Computed values

crystal  space group  theory  remark  total magnetic moment [μB per formula unit]
C15 PuMn₂  -  DFT (PBE)  -  0.82
RuPt4  R-3m  r2SCAN meta-GGA  -  0.00
CsMgP  P4/nmm  vdW-DF-cx  -  0.00
Y₂Ni₂In intermetallic  Cmmm, #65  DFT (PBEsol)  -  0.00
zirconium rhenium oxide (Zr₁₅ReO₃₂)  P1, #1  r2SCAN meta-GGA  the magnetic order is undecided  3.00
CoAl  Imma  DFT (PBE)  -  0.1
MnSbF4  I41/amd  r2SCAN+U  -  0.00
Cr5In3Ge  P-3c1  DFT (PBE)  -  0.00
copper zirconium fluoride (Cu₂ZrF₁₀)  P6̄m2, #187  r2SCAN meta-GGA  -  4.00
HfZrSe2S2  P3m1  r2SCAN+rVV10  -  0.00
sodium lanthanum bismuth antimonide (NaLaBiSb)  P4/nmm, #129  r2SCAN+rVV10  -  0.00
PtFe₃ intermetallic  P4/mmm, #123  WC  -  8.46
nickel technetium oxide (NiTcO₂)  C2/m, #12  r2SCAN+U  -  1.09
Ga1 La1 O9 Sr2 V2  C2, #5  r2SCANh  the magnetic order is undecided  2.00
magnesium tin nitride (MgSnN₂)  R3̄m, #166  r2SCAN meta-GGA  -  0.00
F8 H2 Mg1 Si1  P1̄, #2  r2SCAN+rVV10  -  0.00
Fe₃Ir intermetallic  Fm3̄m, #225  r2SCAN meta-GGA  -  9.58
K2 S4 Si1  C2, #5  r2SCAN meta-GGA  -  0.00
Ca2TiVO6  P21/c  r2SCAN+U  the magnetic order is undecided  0.00
iron aluminum silicide (Fe₂AlSi)  Fm3̄m, #225  r2SCAN meta-GGA  -  0.4
strontium tin sulfide (SrSn₃S₄)  Cmc2₁, #36  r2SCAN meta-GGA  -  0.00
silver zinc fluoride (Ag₂ZnF₈)  P2₁/c, #14  r2SCAN meta-GGA  -  0.00
vacancy-ordered double perovskite Tl2ZrCl6  Fm-3m  vdW-DF-cx  -  0.00
PtPdFe₂ intermetallic  P4mm, #99  r2SCAN meta-GGA  another spin order may be lower  6.68